{"compound": "Rb3AcPu2O9", "space_group": "P-3m1", "method": "HSE06", "theoretical least direct gap [eV]": 2.55}
{"compound": "Sc2Nb3Ge3", "space_group": "Amm2", "method": "r2SCAN", "states at the Fermi level per eV per atom of its element (Sc 3d)": 0.46, "states at the Fermi level per eV per atom of its element (Nb 4d)": 0.73, "states at the Fermi level per eV per atom of its element (Ge 4s)": 0.012, "states at the Fermi level per eV per atom of its element (Ge 4p)": 0.088}
{"compound": "crystalline Hf3ZrC4/a-HfO2 interface, interfacial oxygen 4.5 nm⁻²", "method": "r2SCAN", "remark": "a learned potential made the glass", "work function of the parted electrode [eV]": 4.664}
{"compound": "Mn4OF6", "space_group": "P42/nmc", "method": "r2SCAN+U", "magnetic moment [μB per atom]": 0.0}
{"compound": "PdPt12Cu3", "space_group": "P4/mmm", "method": "r2SCAN", "interband ε2 (0.5 eV)": 144, "interband ε2 (0.75 eV)": 97, "interband ε2 (1 eV)": 56, "interband ε2 (1.25 eV)": 36, "interband ε2 (1.5 eV)": 29, "interband ε2 (2 eV)": 21}
{"compound": "Y2MgAg5", "space_group": "I4/mmm", "method": "r2SCAN", "mean Bader charge (Y) [e]": 1.61, "mean Bader charge (Mg) [e]": 1.51, "mean Bader charge (Ag) [e]": -0.95}
{"compound": "TlAgSe2", "space_group": "P-31m", "method": "OFR2", "magnetic moment [μB per atom]": 0.0}
{"compound": "Mn4Ir2GaSi", "space_group": "P-4m2", "method": "r2SCAN", "resistivity times mean free path along worst axis [×10⁻¹⁶ Ω m²]": 29.6, "spin polarisation of current [%]": 78}
{"compound": "ordered Sn0.75Ge0.25O2", "space_group": "Immm", "system": "Ge 3d, reference: germanium, in space group 227", "method": "r2SCAN", "binding energy from the valence band top [eV]": 29.46, "binding energy shift [eV]": 0.10, "initial state part of the shift [eV]": -0.82, "screening part of the shift [eV]": 0.92}
{"compound": "wurtzite GaN", "space_group": "P63mc", "system": "using the r²SCAN-relaxed structure", "measured": "band gap 3.44 eV (hexagonal, 298 K)", "method": "r2SCAN with independent particles and r2SCAN's gap, where absorption reaches 1 per μm", "theoretical optical gap [eV]": 2.39}
{"compound": "TiMnSi", "space_group": "Pnma", "system": "(013) surface", "method": "r2SCAN", "work function [eV]": 4.3}
{"compound": "BiAl(BO3)2", "space_group": "C2", "method": "DD-r2SCANH with spin-orbit coupling", "excess of the least direct gap over the band gap by DD-r2SCANH [eV]": 0.23}
{"compound": "CdGa4As4S", "space_group": "R3m", "method": "r2SCAN", "static dielectric constant": 13}
{"compound": "HfIrCoIn", "space_group": "F-43m", "method": "HSEsol", "magnetic moment [μB per atom]": 0.3}
{"compound": "Ga2AlB2P5", "space_group": "R3m", "system": "R3m order with 36% unlike pairs", "method": "r2SCAN", "volume [Å³ per atom]": 17}
{"compound": "Y2RuZn", "space_group": "P4/mmm", "method": "r2SCAN", "electrons per atom (filled shells, Y 4d)": 2.3, "band centre from the Fermi level (filled shells, Y 4d) [eV]": -1.83, "electrons per atom (filled shells, Ru 4d)": 7.5, "band centre from the Fermi level (filled shells, Ru 4d) [eV]": -1.60, "electrons per atom (filled shells, Zn 3d)": 9.9, "band centre from the Fermi level (filled shells, Zn 3d) [eV]": -7.38}
{"compound": "Bi(HSeO3)(SeO3)", "space_group": "Cc", "system": "Zr on Bi's site, in the growth that favours it most", "method": "r2SCAN+rVV10 with HSE06 band edges", "formation energy with Fermi level in mid gap [eV]": 1.42}
{"compound": "Sr4Au7Sn9", "space_group": "P-4m2", "method": "r2SCAN", "electrons per atom (filled shells, Au 5d)": 9.7, "band centre from the Fermi level (filled shells, Au 5d) [eV]": -5.02, "electrons per atom (filled shells, Sn 5s)": 1.6, "band centre from the Fermi level (filled shells, Sn 5s) [eV]": -7.47, "electrons per atom (filled shells, Sn 5p)": 3.1, "band centre from the Fermi level (filled shells, Sn 5p) [eV]": -3.17}
{"compound": "LaCo5Ga7", "space_group": "Imm2", "method": "r2SCAN", "formation energy [eV per atom]": -0.3}
{"compound": "ordered Cs0.4Li0.6I(001) surface", "space_group": "C2/m", "system": "a half-occupied layer of Li termination above I, from the bulk band edges", "method": "HSE06", "surface electron affinity [eV]": 1.8}
{"compound": "Y4RhIn12", "space_group": "Im-3m", "method": "r2SCAN", "volume [Å³ per atom]": 24}
{"compound": "Zr2SnC MAX phase", "space_group": "P63/mmc", "method": "r2SCAN", "resistivity rise at 300 K [% per K]": 0.38, "resistivity at 77 K [μΩ cm]": 2.5, "resistivity of 8nm wire along best of three axes at 300 K [μΩ cm]": 26, "current weighted mean free path at 300 K [nm]": 9.2, "Drude lifetime at 300 K [fs]": 12, "electronic thermal conductivity by Wiedemann Franz at 300 K [W/(m K)]": 43}
{"compound": "hexagonal Ti(0001) on top of cubic RbCl(100)", "method": "r2SCAN+rVV10 with HSE06 band edges", "remark": "this method failed a lab check: a barrier's change between two metals on one substrate", "electron barrier [eV]": 0.44, "hole barrier [eV]": 5.85}
{"compound": "YScZn4", "space_group": "Immm", "method": "r2SCAN", "mean Bader charge (Y) [e]": 1.61, "mean Bader charge (Sc) [e]": 1.54, "mean Bader charge (Zn) [e]": -0.79}
{"compound": "Si2ON2", "space_group": "Cmc21", "system": "V on Si's site", "method": "DD-RSH-CAM", "emission width at 300 K (electron capture at charge 0) [eV]": 0.84}
{"compound": "Rb6RuF12", "space_group": "R-3", "method": "r2SCAN", "nearest neighbours (Ru–F) [Å]": 1.87, "nearest neighbours (Rb–F) [Å]": 2.63}
{"compound": "perovskite Mn2CrSbO6(001) surface", "system": "a half-occupied layer of Mn2O2 termination above 2 O", "method": "r2SCAN+U", "surface energy [J/m²]": 1.4}
{"compound": "antifluorite Na2Te", "method": "r2SCAN+rVV10", "electron density of states mass [m_e]": 0.24, "effective density of conduction states at 300 K [per cm³]": 2.9e+18, "distance to the next conduction band [eV]": 3.53, "hole mass [m_e]": 1.7, "hole density of states mass [m_e]": 6.3, "effective density of valence states at 300 K [per cm³]": 3.9e+20}
{"compound": "Sr2Bi2O5", "space_group": "P21/m", "system": "at a temperature of 300 K", "method": "r2SCAN", "cubic forces at classical thermal displacements percent of harmonic": 19, "four phonon percent of heat carrying phonons scattering": 6, "tunnelling percent of conductivity": 7}
{"compound": "AgSb2O6", "space_group": "C2/m", "method": "r2SCAN", "theoretical band gap [eV]": 0.6}
{"compound": "RbClO3", "space_group": "R3m", "method": "MS2", "theoretical least direct gap [eV]": 5.78}
{"compound": "Co4Ni5Pt", "space_group": "Amm2", "system": "+1.8% shear strain between [100] and [001]", "method": "HSE06", "remark": "doubtful: the cells may be in different spin or electronic states, so their differences needn't come from the stated change", "density of states within about 0.2 eV of the Fermi level [states/eV per atom]": 0.222, "spin polarisation near the Fermi level [%]": -5.48, "largest spin moment on one atom [μB]": 2.272}